First-principles data

[r2SCAN+rVV10] Mg5BaSb4 in P-3m1, 121Sb Mössbauer spectrum: mean isomer shift against InSb = 1.34 mm/s
[r2SCAN+U+rVV10] HfCu2O3 in Pmmn: formation energy = -2.02 eV/atom
[r2SCAN meta-GGA] Pt2IrSb6 in P-31m: mean interband ε2 from 800 to 2500 nm = 16
[r2SCAN+SOC] V2HfTa3C6 in P4mm: computed band gap = 0.00 eV
[r2SCAN meta-GGA] ZnRu4Ti3 in P4/mmm: bulk modulus = 221 GPa
[r2SCAN+SOC] NaGe2N3 in Cmc21, holes: highest power factor over relaxation time (300 K) = 29 ×10¹⁰ W/(m K² s), highest power factor over relaxation time (600 K) = 44 ×10¹⁰ W/(m K² s), highest power factor over relaxation time (900 K) = 46 ×10¹⁰ W/(m K² s)
[PBEsol+DMFT at 600 K with a fixed double counting, paramagnetic] Ru4Cu3O12 in Im-3, double counting: fixed, bands: pbesol, kelvin: 600: paramagnet's gap by DMFT = 0.0 eV, mass enhancement by DMFT = 1.75, electronic heat capacity coefficient γ by DMFT, per formula unit = 63.2 mJ/(mol K²), paramagnet's largest lasting local moment along one axis by DMFT = 0.79 μB, largest instantaneous local moment along one axis by DMFT = 1.77 μB
[r2SCAN meta-GGA] Ta3Ru in Cmcm: width of hyperbolic range = 0.00 eV, mean interband ε2 from 800 to 2500 nm = 54
[r2SCAN+rVV10] Y6Sb3AsS2 in C2/m: resistivity times mean free path along worst axis = 26.1 ×10⁻¹⁶ Ω m²
[r2SCAN+U and HSE06] SnFeLaSrO6 in Pc: elastic constant (C46) = 3.8 GPa
[r2SCAN with HSE06 band edges] rhombohedral lanthanum aluminium oxide in R-3c, Mg_La: transition level above valence band (0/-1) = 0.80 eV, transition level below conduction band (0/-1) = 4.51 eV
[DFT (PBEsol)] SnCu2MgTe3Se in Cm: formation energy = -0.31 eV/atom
[r2SCAN+rVV10] NaCl-type lanthanum monoselenide: permittivity at 633 nm (ε1) = -1.3, permittivity at 633 nm (ε2) = 2.5
[r2SCAN+SOC] strontium triarsenide in C2/m (remark: The undoped crystal's own electrons and holes change the coefficient by 10 μV/K or more up to 10²⁰ per cm³ at 300 K, up to 10²⁰ at 600 K and up to 10²⁰ at 900 K, and the second set's often at heavier doping and lower temperature too. Those values, of which some even have their sign reversed, hang on the overlap, and on giving electrons and holes the same relaxation time. r2SCAN can close a real gap): undoped Seebeck coefficient (300 K) = 16 μV/K, undoped Seebeck coefficient (600 K) = 7 μV/K, undoped Seebeck coefficient (900 K) = -7 μV/K
[r2SCAN meta-GGA] Ni5Pt3Ge3Si5 in Cm, at 9 GPa: lattice constant a = 10.57 Å, lattice constant b = 6.837 Å, lattice constant c = 7.802 Å, density = 9.844 g/cm³, mean distance to the nearest neighbour = 2.310 Å, shortest distance from Pt to its first shell of neighbours = 2.368 Å
[r2SCAN meta-GGA] KNaRbIrH6 in F-43m (remark: without LO-TO splitting): highest zone-center phonon = 2202 cm-1